compound	space group	system	method	result	measured
rhombohedral AgBiS₂	R-3m	-	PET-OMAD-S (machine-learned potential)	lowest zone-center optical phonon frequency (negative if imaginary) 68.69 cm^-1; mean linear expansion coefficient α at 300 K 23.47 10⁻⁶/K; Grüneisen γ(300 K) 2.488; Cp at 300 K 101.24 J/(mol K); 298.15 K entropy 170.64 J/(mol K)	AgBiS2 (phase not stated): standard entropy 166.3 J/(mol K) (298 K, EMF)
trigonal SrTc₂N₂	P-3m1	element: Tc	a learned potential, harmonic, at constant volume, on a structure that the potential relaxed and DFT didn't	constant-volume heat capacity CV at 298 K (MLIP, harmonic approximation) 99.5 J/(mol K)	-
tetragonal Li₂Zn₂AsP	P-4m2	-	PET-OMAD-S (machine-learned potential)	mean linear expansion coefficient α at 300 K 15.65 10⁻⁶/K; Grüneisen γ(300 K) 1.279; Cp at 300 K 135.66 J/(mol K); 298.15 K entropy 164.22 J/(mol K)	-
rhombohedral Cu₂Mg₂Se₂S	R3m	-	PBEsol, quasi-harmonic to first order, at constant pressure, with the electrons' part, if any	constant-pressure heat capacity at 300 K calculated with PBEsol 170.8 J/(mol K)	-
cubic Ba₅Pd₆Ge₆	Im-3m	-	a learned potential, quasi-harmonic to first order, at constant pressure, on a structure that the potential relaxed and DFT didn't	constant-pressure heat capacity at 300 K from a machine-learning potential 420 J/(mol K)	-
cubic Ca₄Rh₆TlP₆	Im-3m	-	PBEsol, harmonic	upper bound over lower bound of the lowest phononic bandgap from DFT-PBEsol (taken as 1 without a gap) 1.1; PBEsol zero-point energy 38.6 meV/atom; S_vib (298 K, PBEsol) 496 J/(mol K)	-
cubic NaPb₃	Pm-3m	-	PET-OMAD-S (machine-learned potential)	lowest zone-center optical phonon frequency (negative if imaginary) 37.26 cm^-1; mean linear expansion coefficient α at 300 K 30.77 10⁻⁶/K; Grüneisen γ(300 K) 2.170; Cp at 300 K 104.44 J/(mol K); 298.15 K entropy 220.20 J/(mol K)	-
Zr2Ti2SbAs	I4mm	-	PBEsol, harmonic	upper bound over lower bound of the lowest phononic bandgap from DFT-PBEsol (taken as 1 without a gap) 1; PBEsol zero-point energy 35.2 meV/atom; S_vib (298 K, PBEsol) 179.4 J/(mol K)	-
tetragonal PdAu₄	I4/m	element: Au	PBEsol, harmonic	upper bound over lower bound of the lowest phononic bandgap from DFT-PBEsol (taken as 1 without a gap) 1; PBEsol zero-point energy 19.6 meV/atom; S_vib (298 K, PBEsol) 220.0 J/(mol K); average Au vibrational frequency (PBEsol) 99 cm^-1; average force constant of the Au atoms from DFT-PBEsol 129 N/m; single-axis r.m.s. vibration amplitude of gold at 0 K calculated with the PBEsol functional 0.032 Å	-
hureaulite (Mn₅(HPO₄)₂(PO₄)₂·4H₂O)	-	-	harmonic phonons (r²SCAN+U, with PBEsol+U's Born charges)	centroid of the r2SCAN+U phonon DOS 765 cm^-1; highest lattice vibrational frequency from r2SCAN with a Hubbard U correction 3600 cm^-1; zero-point vibrational energy (ZPVE) calculated with r2SCAN+U 142.3 meV/atom; vibrational heat capacity Cv at 298 K from r2SCAN+U harmonic phonons 562 J/(mol K)	-
rhombohedral SbIO₆	R-3	element: Sb	r²SCAN+rVV10, harmonic, at constant volume	constant-volume heat capacity at 298 K (r2SCAN, harmonic approximation) 141.6 J/(mol K)	-
cubic Al₄As₃P	P-43m	-	PET-OMAD-S (machine-learned potential)	mean linear expansion coefficient α at 300 K 3.603 10⁻⁶/K; Grüneisen γ(300 K) 0.472; Cp at 300 K 174.80 J/(mol K); 298.15 K entropy 212.40 J/(mol K)	-